DFT results

Crystal	Space group	Functional	Result
CuDy2RbS4	Cmcm, #63	DFT (r2SCAN)	distance between the nearest copper and sulfur atoms 2.33 Å; distance between the nearest dysprosium and sulfur atoms 2.70 Å; distance between the nearest rubidium and sulfur atoms 3.20 Å
Ba2Fe(BO3)2	P-1	r2SCAN+U	distance between the nearest boron and oxygen atoms 1.38 Å; distance between the nearest iron and oxygen atoms 2.05 Å; distance between the nearest barium and oxygen atoms 2.72 Å
AgAl3Zr12	P4/mmm, #123	DFT (r2SCAN)	distance between the nearest zirconium and aluminum atoms 3.06 Å; shortest Zr–Zr distance 3.07 Å; distance between the nearest zirconium and silver atoms 3.10 Å
CuHfZn11	C2/m, #12	DFT (r2SCAN)	distance between the nearest copper and zinc atoms 2.48 Å; shortest Zn–Zn distance 2.51 Å; distance between the nearest hafnium and zinc atoms 3.00 Å
GeRh4TiZn2	P4/mmm, #123	DFT (r2SCAN)	distance between the nearest rhodium and germanium atoms 2.58 Å; distance between the nearest rhodium and zinc atoms 2.58 Å; distance between the nearest titanium and rhodium atoms 2.63 Å
Bi2GeTi4	I4/mcm, #140	DFT (r2SCAN)	shortest Ge–Ge distance 2.51 Å; distance between the nearest titanium and germanium atoms 2.64 Å; distance between the nearest titanium and bismuth atoms 2.89 Å
Mg3VO4	Pm-3m	r2SCAN+U	distance between the nearest magnesium and oxygen atoms 2.12 Å; distance between the nearest vanadium and oxygen atoms 2.12 Å
GdSBr	P21/c	r2SCAN+rVV10	distance between the nearest gadolinium and sulfur atoms 2.74 Å; distance between the nearest gadolinium and bromine atoms 2.94 Å
C8H12CdN6O4S2	P2_1/c, #14	r2SCAN+rVV10	distance between the nearest oxygen and hydrogen atoms 0.98 Å; distance between the nearest nitrogen and hydrogen atoms 1.01 Å; distance between the nearest carbon and nitrogen atoms 1.16 Å; shortest C–C distance 1.40 Å; distance between the nearest carbon and sulfur atoms 1.73 Å; distance between the nearest cadmium and nitrogen atoms 2.32 Å
FeGa12Y4	Im-3m, #229	DFT (r2SCAN)	distance between the nearest iron and gallium atoms 2.48 Å; shortest Ga–Ga distance 2.79 Å; distance between the nearest yttrium and gallium atoms 3.02 Å
Sc2Zn3Ge	Fmmm	DFT (r2SCAN)	shortest Zn–Zn distance 2.43 Å; distance between the nearest zinc and germanium atoms 2.47 Å; distance between the nearest scandium and zinc atoms 2.92 Å; distance between the nearest scandium and germanium atoms 2.95 Å
MnPO3F·2H2O	P-1, #2	r2SCAN+U+rVV10	distance between the nearest hydrogen and oxygen atoms 0.97 Å; distance between the nearest phosphorus and oxygen atoms 1.51 Å; distance between the nearest phosphorus and fluorine atoms 1.58 Å; distance between the nearest manganese and oxygen atoms 2.15 Å
B7ReY3	Cmcm, #63	DFT (r2SCAN)	shortest B–B distance 1.75 Å; distance between the nearest rhenium and boron atoms 2.33 Å; distance between the nearest yttrium and boron atoms 2.65 Å
FeSiY2	Amm2, #38	DFT (r2SCAN)	distance between the nearest iron and silicon atoms 2.46 Å; distance between the nearest yttrium and silicon atoms 2.98 Å; distance between the nearest yttrium and iron atoms 2.99 Å
Ta3W	Cmcm	DFT (r2SCAN)	distance between the nearest tantalum and tungsten atoms 2.81 Å; shortest Ta–Ta distance 2.82 Å
Ga2SSi	I-42d, #122	DFT (r2SCAN)	distance between the nearest gallium and silicon atoms 2.38 Å; distance between the nearest gallium and sulfur atoms 2.44 Å
O8RbTaV2	Pnma, #62	DFT (r2SCAN)	distance between the nearest vanadium and oxygen atoms 1.60 Å; distance between the nearest tantalum and oxygen atoms 1.96 Å; distance between the nearest rubidium and oxygen atoms 2.90 Å
C2InNb4P	P-6m2, #187	DFT (r2SCAN)	distance between the nearest niobium and carbon atoms 2.18 Å; distance between the nearest niobium and phosphorus atoms 2.55 Å; distance between the nearest niobium and indium atoms 3.05 Å
YSAG (Al3O12Sc2Y3)	-	DFT (r2SCAN)	distance between the nearest aluminum and oxygen atoms 1.77 Å; distance between the nearest scandium and oxygen atoms 2.09 Å; distance between the nearest yttrium and oxygen atoms 2.35 Å
alpha-cristobalite O2Si	P4_12_12, #92	DFT (r2SCAN)	distance between the nearest silicon and oxygen atoms 1.61 Å
HgO6Pb2S	P-1, #2	r2SCAN+rVV10	distance between the nearest sulfur and oxygen atoms 1.48 Å; distance between the nearest mercury and oxygen atoms 2.00 Å; distance between the nearest lead and oxygen atoms 2.23 Å
LaPd4Sn12	Im-3, #204	DFT (r2SCAN)	distance between the nearest palladium and tin atoms 2.67 Å; distance between the nearest lanthanum and tin atoms 3.60 Å
TiNi9Ga2	P4/mmm	DFT (r2SCAN)	distance between the nearest nickel and gallium atoms 2.49 Å; shortest Ni–Ni distance 2.49 Å; distance between the nearest titanium and nickel atoms 2.52 Å
ZrPdIn2	Cmcm	DFT (r2SCAN)	distance between the nearest palladium and indium atoms 2.69 Å; distance between the nearest zirconium and palladium atoms 2.88 Å